DFT results

Crystal & Space group & Method & Result \\
\hline
CuPd2Zr & I4/mmm & DFT-r2SCAN & unit cell volume (Z = 2) 123.9 Å³ \\
MgLi5NaTe4 & Cmcm & r2SCAN+rVV10 & cell volume V (44 atoms) 1165 Å³ \\
Zn4SeSTe2 & C2 & DFT-PBEsol & unit cell volume (16 atoms) 386.0 Å³ \\
GaAl3Sb2As2 & Fmm2 & PET-OMAD-S (machine-learned potential) & volume of the conventional unit cell 826.5 Å³; number of formula units Z 4; volume per atom 25.83 Å³ \\
CoMnYP2 & I-4m2 & DFT-r2SCAN & unit cell volume (Z = 2) 139.1 Å³ \\
Cu2PdZr2 & I4/mmm & BEEF-vdW & unit cell volume 170.8 Å³; number of formula units Z 2; volume per atom 17.08 Å³ \\
ReMoS2Te2 & P3m1 & PBE+D3(BJ) & unit cell volume 242.3 Å³; number of formula units Z 2; volume per atom 20.19 Å³ \\
MoO3 & I-42d & DFT-r2SCAN & volume of the unit cell (32 atoms) 542.4 Å³ \\